crystal  space group  system  method  remark  result
cubic Bi₄Au₃La₃  No. 220  -  hybrid DFT (HSE06)  -  theoretical band gap 0.76 eV
NaYMgCl6  P-31c  -  r2SCAN+rVV10 shifted to the HSE06 gap  -  refractive index at 589 nm (across c) 1.73; refractive index at 589 nm (along c) 1.71
Cr(N2H5)2(SO4)2  P-1  -  r2SCAN+rVV10  -  bulk modulus 46 GPa
rhombohedral PtGa₂SrO₆  No. 148  -  DFT (PBEsol)  without LO-TO splitting  highest zone-center phonon 601 cm-1
Fe6Ni5Ga  Immm  -  DFT (r2SCAN)  -  site moments (Ga) -0.10 μB
orthorhombic Ca₃GeSe₄  No. 25  -  r2SCAN+rVV10  -  rms displacement along one axis at 0 K (Ca) 0.051 Å; rms displacement along one axis at 0 K (Ge) 0.054 Å; rms displacement along one axis at 0 K (Se) 0.044 Å
monoclinic Ca₃K₂Si₃O₁₀  No. 15  -  DFT (r2SCAN)  -  mean Bader charge (K) 0.84 e; mean Bader charge (Ca) 1.63 e; mean Bader charge (Si) 3.31 e; mean Bader charge (O) -1.65 e
monoclinic ZrNa₂Se₃  No. 12  300 K  DFT (r2SCAN)  -  lattice thermal conductivity 1.4 W/(m K); isotopically pure lattice thermal conductivity 1.4 W/(m K); lattice thermal conductivity in 100 nm grains 1.2 W/(m K); lattice thermal diffusivity 0.85 mm²/s; isochoric heat capacity 1.66 MJ/(m³ K); heat capacity weighted anharmonic linewidth percent of frequency 3.8
Pd3Ge4  R-3m  (11-20) surface, 7.9 Å film  DFT (r2SCAN)  -  work function 4.68 eV
tetragonal Zn₂Rh₅SiB₂  No. 127  -  DFT (r2SCAN)  -  resistivity times mean free path along worst axis 37.7 ×10⁻¹⁶ Ω m²
trigonal ZnCm₆Si₂S₁₄  No. 143  -  DFT (r2SCAN)  -  electron mass (in the ab plane) 1.7 m_e; electron mass (along c) 1.1 m_e
trigonal V₈Nb₃Hf  No. 156  -  DFT (r2SCAN)  -  absorption of a small sphere in water (400 to 700 nm) 9.7 μm²/μm³; absorption of a small sphere in water (700 to 1350 nm) 3.1 μm²/μm³
Y6RhSe3S2  C2/m  -  DFT (r2SCAN)  -  elastic constant (C11) 156 GPa; elastic constant (C12) 32.4 GPa; elastic constant (C13) 40.5 GPa; elastic constant (C22) 142 GPa; elastic constant (C23) 72.9 GPa; elastic constant (C33) 128 GPa
monoclinic TaMnSr₂O₆  No. 12  -  r2SCAN+U  has imaginary modes; without LO-TO splitting  highest zone-center phonon 836 cm-1
Se₅₀Te₄₄Ag₆ glass  -  -  r2SCAN+rVV10  a learned potential made the glass  density 5.472 g/cm³; Young's modulus 20.0 GPa; mean coordination 2.51; mean bond length 2.654 Å; formation energy 0.0884 eV/atom
tetragonal Mn₃Cs₄F₁₀  No. 139  -  r2SCAN+U  -  electron effective mass 0.46 m_e